[r2SCAN with spin–orbit coupling] MgBiTeO6 (P-31c) (remark: The undoped crystal's own electrons and holes change the coefficient by 10 μV/K or more up to 10²¹ per cm³ at 300 K, up to 10²¹ at 600 K and up to 10²¹ at 900 K, and the second set's often at heavier doping and lower temperature too. Those values hang on the overlap, and on giving electrons and holes the same relaxation time. r2SCAN can close a real gap. HSE06 gives these bands no gap): number density of carriers of each sign without doping at 300 K = 5e+20 per cm³, number density of carriers of each sign without doping at 600 K = 8e+20 per cm³, number density of carriers of each sign without doping at 900 K = 1.1e+21 per cm³
[r2SCAN+rVV10] ZrGeTe3Se (Cmc21) (remark: without LO-TO splitting): highest Γ-point phonon frequency = 249 cm-1
[r2SCAN+rVV10] GaSn2Bi (R3m): calculated energy gap = 0.0 eV
[rVV10] Sb6S4Se2Te3 (Cm), sheet, 1 layer: hole effective mass (harmonic mean over directions) = 0.356 m₀
[PBE+D3] CoP3 skutterudite: bulk modulus B = 163 GPa [experiment: bulk modulus 152 GPa (skutterudite)]
[r2SCAN] Rh3OsPa4 (Pmm2): occupation n_6d per Pa atom = 3.0, protactinium 6d band centre (filled states only, Fermi level at zero) = -2.95 eV, occupation n_5f per Pa atom = 1.6, protactinium 5f band centre (filled states only, Fermi level at zero) = -1.76 eV, occupation n_5d per Os atom = 6.8, osmium 5d band centre (filled states only, Fermi level at zero) = -2.83 eV
[r2SCAN+D3(BJ)] TaB2F8 (C2/m): electronic DOS in a window of about ±0.4 eV centered on the Fermi energy = 0.423 states/eV per atom
[r2SCAN+U] Cu2Zn3P4O16 (P1), spin-restricted: calculated lowest direct bandgap = 0.84 eV